Simulation summary

When Fe2P-type dinickel phosphide is calculated with PBE+U, the magnetic moment is 0.37 μB per formula unit.

We ran r2SCAN+U on rhombohedral CuAlSiO<sub>4</sub> [R3] and found that its magnetic moment is 0.00 μB per formula unit.

We ran r2SCAN on Na2PuF6 [P-3] (remark: the magnetic order is undecided) and found that its magnetic moment is 4.00 μB per formula unit.

We ran r2SCAN+rVV10 on monoclinic SrB<sub>4</sub>N<sub>4</sub>Te [P2<sub>1</sub>/m] and found that its magnetic moment is 0.00 μB per formula unit.

We ran r2SCAN+U on trigonal MnTcCl<sub>6</sub> [P312] and found that its magnetic moment is 0.00 μB per formula unit.

We ran HSE06 on orthorhombic AgFe<sub>2</sub>GaTe<sub>4</sub> [Aem2] (remark: not the ground state) and found that its magnetic moment is 8.0 μB per formula unit.

When Sc6Ni2Ga [Immm] is calculated with r2SCAN, the magnetic moment is 0.00 μB per formula unit.

We ran r2SCAN+rVV10 on Be3P2 [P-4m2] and found that its magnetic moment is 0.00 μB per formula unit.

We ran r2SCAN on Fe2TcIn [I4/mmm] (remark: the magnetic order is undecided) and found that its magnetic moment is 4.46 μB per formula unit.

When hexagonal Ti<sub>6</sub>O<sub>9</sub>(BO<sub>3</sub>)N [P-6] is calculated with r2SCAN, the magnetic moment is 0.00 μB per formula unit.

We ran BLYP on monoclinic V<sub>3</sub>Sn<sub>5</sub>Ge [C2] (remark: another spin order may be lower) and found that its magnetic moment is 1.51 μB per formula unit.

When monoclinic Ca<sub>2</sub>CrVO<sub>6</sub> [P2<sub>1</sub>] is calculated with r2SCAN+U, the magnetic moment is 0.00 μB per formula unit.

When monoclinic IrBr<sub>3</sub> (iridium tribromide) [C2/m] is calculated with r2SCAN+rVV10, the magnetic moment is 0.00 μB per formula unit.

We ran LDA on CuF2 [P42/mnm] (remark: not the ground state) and found that its magnetic moment is 0.00 μB per formula unit.

We ran r2SCAN on orthorhombic Y<sub>2</sub>AlGe<sub>2</sub>Si [Pnma] and found that its magnetic moment is 0.00 μB per formula unit.

When tetragonal NpF<sub>4</sub> (neptunium(IV) fluoride) [I4<sub>1</sub>/amd] is calculated with sX-LDA (remark: another spin order may be lower), the magnetic moment is 3.0 μB per formula unit.